Calculated properties

compound  symmetry  case  functional  remark  result
RbAl(SeO4)2  P-3m1  -  r2SCAN  has imaginary modes  most negative vibrational frequency of the lattice -150 cm⁻¹; maximum phonon wavenumber 1061 cm⁻¹; highest LO phonon frequency at Γ 1038 cm⁻¹
Ba2LuCu3O6  P4/mmm  -  r2SCAN  -  electron effective mass mn* (density of states) 2.4 m₀; effective density of states in the conduction band at room temperature 9.3e+19 cm⁻³; energy offset of the next same-spin conduction band 0.00 eV; mh 3.1 m₀; mdh* 9.1 m₀; effective valence band density of states (300 K) 6.9e+20 cm⁻³
hexagonal Yb₂Ni₁₂P₇  P6̄, hexagonal  -  r2SCAN  -  spectral width of the hyperbolic regime 0.00 eV; mean ε2 over 800–2500 nm (interband only, no Drude term) 38
monoclinic C₄H₁₆Mn₂N₂O₁₄P₂  P2₁/c, monoclinic  -  r²SCAN+U+rVV10  -  atomic volume 9 A^3/atom
Nb3Si2  P4/mbm  Ni substituting for Nb (6-fold site), 1 in 18  LDA  doubtful: it includes the strain energy of another functional's geometry  energy of substitution 1.4 eV
a-As₃₉Te₆₁  -  -  r²SCAN+rVV10  a learned potential made the glass; this method failed its lab check; its conductivities tend to be low  κAF at room temperature 0.139 W m-1 K-1; Dth at room temperature 0.113 mm²/s
BaMg₂Sb₂(0001) [P3̄m1]/ZnTe(111)A [F4̄3m] interface, coincidence cell 3  -  -  r²SCAN+rVV10  -  work of separation W_sep 0.630 J m⁻²; minimum interfacial distance 2.64 Å; interface dipole Δ -0.806 eV
cubic ZrPdAuIn  F4̄3m, cubic  -  optB88-vdW  -  calculated energy band gap 0.0 eV
tetragonal Sr₂Zn₃InGe₄  P4̄m2, tetragonal  -  r2SCAN  -  partial DOS of Sr 4d states at EF per eV and Sr atom 0.12; partial DOS of Zn 3d states at EF per eV and Zn atom 0.008; partial DOS of In 5s states at EF per eV and In atom 0.10; partial DOS of In 5p states at EF per eV and In atom 0.081; partial DOS of Ge 4s states at EF per eV and Ge atom 0.032; partial DOS of Ge 4p states at EF per eV and Ge atom 0.22
Ca3Ru2O7  P2/c  (001) surface, ending in O (out of CaO) over Ca (out of CaO), O, RuO, CaO, RuO, O, CaO, CaO and O  r2SCAN  -  direction-averaged surface stress (tensile positive) 0.6 N/m
tetragonal AgAl₂AsTe₂  I4̄m2, tetragonal  -  r²SCAN+rVV10  -  bulk modulus B 58 GPa
hexagonal InHf₃N₂  P6₃/mmc, hexagonal  -  PBEsol  -  net magnetic moment μ 0.0 μ_B/atom